We ran r2SCAN+rVV10 on LiZnCl3 (space group Cmc21, no. 36) and found that its calculated band gap is 4.94 eV.

We ran HSE06 on simonite TlHgAs3S6 and found that its calculated band gap is 2.39 eV.

We ran r2SCAN on Nb2Ni2In (space group P42/mnm, no. 136) and found that its calculated band gap is 0.00 eV.

When PdRh3Ni4As2P2 (space group P1, no. 1) is calculated with HSE12, the calculated band gap is 0.00 eV.

When CdPtSn2O6 (space group Cmmm, no. 65) (+0.75% [001] uniaxial strain) is calculated with HSE06 (remark: doubtful), the calculated band gap is 0.26 eV.

When In5P2Sb3 (space group Imm2) (on the lattice of In5As2Sb3) is calculated with LDA, the calculated band gap is 0.00 eV.

We ran HSE06 on Mn2SnV3(PO4)6 (space group P1, no. 1) and found that its calculated band gap is 1.68 eV.

We ran DD-PBE0 on InGaAl4P2Sb4 (space group Cm, no. 8) and found that its calculated band gap is 1.18 eV.

When MnFe3N4 (space group Amm2) is calculated with PBEsol+DMFT, the calculated band gap is 0.00 eV.

We ran r2SCAN on AuRhS2 (space group C2/c) and found that its calculated band gap is 0.42 eV.

When C10H12Br2CuN4O2 (space group P-1) is calculated with BEEF-vdW (remark: doubtful: it relaxed to a cell whose proportions differ from the given one's by over 8%), the calculated band gap is 0.61 eV.

When RbUOsO6 (space group Imma) is calculated with HSE06, the calculated band gap is 1.66 eV.

When CuAlSTe (space group C2, no. 5) is calculated with rVV10, the calculated band gap is 0.77 eV.

When Rb3CuS2 (space group R-3c, no. 167) is calculated with HSE06, the calculated band gap is 3.12 eV.

When scheelite-type potassium periodate is calculated with PBE0, the calculated band gap is 5.36 eV.

We ran HSE12 on SrAg2S2 (space group P-3m1, no. 164) and found that its calculated band gap is 2.17 eV.